Calculated properties

## C28H28Br2Cd2N4O10 [P-1], (101) surface, ending in O over H, from the bulk band edges
r²SCAN+rVV10 results
conduction band minimum below the vacuum level: 3.16 eV

## C₁₄H₁₄MnN₂O₅S₂(001) surface [C2/c], terminated by H (out of CHS), with half a plane of H, CS (out of CHS), H, C, 2 C, O, CH, C, HO, C, N, H, H, MnO, H, H, N, C, HO, C, CH, O, 2 C, C, H and CHS beneath, from the bulk band edges
HSE06 results
conduction band minimum below the vacuum level: 1.92 eV

## o-Zr₃N₄(100) surface, ZrN-terminated, with N beneath, from the bulk band edges
HSE06 results
conduction band minimum below the vacuum level: 3.19 eV

## silver palladium tin fluoride Ag₂PdSnF₈ [P1̄], (110) facet, film thickness 3.7 Å
HSEsol results
conduction band minimum below the vacuum level: 4.68 eV

## K₃OCl(010) surface [Pnma], KCl-terminated, with K beneath, from the bulk band edges
r²SCAN+rVV10 results
conduction band minimum below the vacuum level: 1.04 eV

## BiSb₃S₆(101̄) surface [P2₁/m], S-terminated, with Sb and S beneath, from the bulk band edges
r²SCAN+rVV10 results
conduction band minimum below the vacuum level: 4.63 eV

## BiZn2SbO6 [R3], (11-20) surface, ending in 2 O over O and BiZn2Sb, from the bulk band edges
r2SCAN results
conduction band minimum below the vacuum level: 3.99 eV

## calcium silver zirconium fluoride CaAg₂ZrF₈ [I4̄], (112) facet, terminated by 3 F, with CaAg₂ZrF beneath, from the bulk band edges
HSE06 results
conduction band minimum below the vacuum level: 3.57 eV